Computed values

F6K2MnNi [R3m, rhombohedral] by PBE+U => conventional cell volume (hexagonal axes, 60 atoms) 924.6 Å³, volume per atom 15.41 Å³
Co2In3Sc3Zn [P-6, hexagonal] by DFT-r2SCAN => conventional cell volume 164.2 Å³, number of formula units Z 1, volume per atom 18.25 Å³
SrTe [R3m] by DFT-PBEsol => conventional cell volume (hexagonal axes) 437.0 Å³, number of formula units Z 6
B2Fe3Mo2 [Cmmm, orthorhombic] by DFT-r2SCAN => conventional cell volume (14 atoms) 155.3 Å³
VS2 [Fd-3m] by MACE-MPA-0 (machine-learned potential) => conventional cell volume 844.6 Å³, number of atoms in the cell 48, volume per atom 17.60 Å³
LiHoO2 [R-3m] by DFT-r2SCAN => conventional cell volume (hexagonal axes, Z = 3) 144.2 Å³, volume per atom 12.02 Å³
Mo4STe7 [P3m1, trigonal] by r2SCAN+rVV10 => conventional cell volume 295.0 Å³, number of formula units Z 1
CGe3Si2Sn2 [Cm, monoclinic] by PET-MAD-S 1.6 (machine-learned potential) => conventional cell volume 343.7 Å³, number of formula units Z 2